1. Co5Al3O12 in Pc, monoclinic: DFT-r2SCAN density 5.56 g/cm³, energy above competing phases 12 meV/atom, cohesive energy 5.48 eV/atom
2. BaNi5InP2 in P4/mmm, tetragonal: DFT-r2SCAN density 7.07 g/cm³, energy above competing phases 11 meV/atom, cohesive energy 4.42 eV/atom, states at Fermi level 0.59 per eV per atom
3. MgO4H2 in P-1: DFT-r2SCAN density 2.53 g/cm³, energy above competing phases 300 meV/atom, cohesive energy 3.58 eV/atom
4. TeO2 in I2_12_12_1, orthorhombic: DFT-r2SCAN density 5.29 g/cm³, energy above competing phases 260 meV/atom, cohesive energy 3.45 eV/atom, states at Fermi level 0.02 per eV per atom; vs measured: TeO2 (P41212): cohesive energy = 241.8 kcal/mol, or 3.495 eV per atom; TeO2 (phase not stated): density = 5.91 g/cm³ (one of two forms listed, form not named)
5. La3CdHg2 in P-3m1, trigonal: DFT-r2SCAN density 8.634 g/cm³, mean distance to the nearest neighbour 3.330 Å, lattice constant a 5.524 Å, lattice constant c 6.771 Å, mean distance from Cd to its 8 nearest neighbours 3.411 Å, mean distance from Hg to its 8 nearest neighbours 3.376 Å
6. SrTiAs2O6 in R-3, rhombohedral: DFT-r2SCAN density 4.60 g/cm³, energy above competing phases 176 meV/atom, cohesive energy 5.12 eV/atom
7. NaVN2 in P4/nmm, tetragonal: DFT-r2SCAN density 3.35 g/cm³, energy above competing phases -53 meV/atom, cohesive energy 4.74 eV/atom
8. stishovite (SiO2) in P4_2/mnm, tetragonal: DFT-r2SCAN density 4.27 g/cm³, energy above competing phases 143 meV/atom, cohesive energy 6.33 eV/atom; vs measured: density = 4.3 g/cm³ (stishovite, approximate), cohesive energy = 6.252 eV per atom (stishovite, 298 K, enthalpy of atomisation from thermochemical data)
9. SmRh2 in Fd-3m, cubic: DFT-r2SCAN density 10.96 g/cm³, energy above competing phases -104 meV/atom, states at Fermi level 0.45 per eV per atom
10. EuMg2Sb2 in P-3m1, trigonal: r²SCAN+rVV10 density 5.07 g/cm³, energy above competing phases -117 meV/atom, cohesive energy 3.23 eV/atom
11. YTaO4 in Cmc2_1, orthorhombic: DFT-r2SCAN density 7.05 g/cm³, energy above competing phases 89 meV/atom, cohesive energy 7.38 eV/atom; vs measured: YTaO4 (phase not stated): density = 7.5 g/cm³ (Nb-activated phosphor)
12. Pd2As in C2/c, monoclinic: DFT-PBEsol density 10.20 g/cm³, states at Fermi level 0.40 per eV per atom; vs measured: Pd2As (α): density = 10.54 g/cm³ (X-ray density)
13. ZB GaAs: r²SCAN+rVV10 density 5.34 g/cm³, energy above competing phases -441 meV/atom, cohesive energy 3.49 eV/atom; vs measured: density = 5.3 g/cm³ (cubic, single crystal), cohesive energy = 3.34 eV per atom (zincblende)
14. vacancy-ordered double perovskite Rb2PtCl6: DFT-r2SCAN density 3.85 g/cm³, energy above competing phases -178 meV/atom, cohesive energy 3.15 eV/atom; vs measured: density = 3.86 g/cm³
15. LiLa2FeO6 in I4/m, tetragonal: DFT-PBE density 6.34 g/cm³, energy above competing phases -62 meV/atom, cohesive energy 5.88 eV/atom
16. LiAlGeO4 in Imma: DFT-r2SCAN density 4.46 g/cm³, cohesive energy 5.33 eV/atom
17. LiAgVO4 in Imma, orthorhombic: DFT-r2SCAN density 4.39 g/cm³, cohesive energy 4.72 eV/atom
18. Rb3RuO4 in P-1, triclinic: DFT-r2SCAN density 4.46 g/cm³, energy above competing phases -41 meV/atom, cohesive energy 3.89 eV/atom
19. Li2CeI6 in P-31m, trigonal: r²SCAN+rVV10 density 4.70 g/cm³, energy above competing phases 16 meV/atom, cohesive energy 3.14 eV/atom
20. Li4YAl8 in I4/mmm, tetragonal: DFT-PBE density 2.54 g/cm³, energy above competing phases 41 meV/atom, cohesive energy 3.14 eV/atom, states at Fermi level 0.31 per eV per atom
21. NaTmTe2 in R-3m, rhombohedral: DFT-r2SCAN density 6.01 g/cm³, energy above competing phases -103 meV/atom
22. α-MnSe: DFT-PBE density 5.66 g/cm³, energy above competing phases 71 meV/atom, cohesive energy 3.63 eV/atom; vs measured: density = 5.55 g/cm³ (288 K), cohesive energy = 680 kJ/mol, or 3.52 eV per atom (heats of formation)
23. Pa2CN in P4/mmm, tetragonal: DFT-r2SCAN density 12.81 g/cm³, energy above competing phases 7 meV/atom, cohesive energy 7.49 eV/atom, states at Fermi level 0.57 per eV per atom
24. ScZr2ON2 in I4/mmm, tetragonal: DFT-PBE density 6.32 g/cm³, energy above competing phases 45 meV/atom, cohesive energy 7.16 eV/atom, states at Fermi level 0.31 per eV per atom